Simulation summary

With DFT-r2SCAN, we obtain for a (100)-oriented surface of bcc Cr (outermost layer Cr, subsurface Cr) a direction-averaged surface stress (tensile positive) of 0.2 N/m.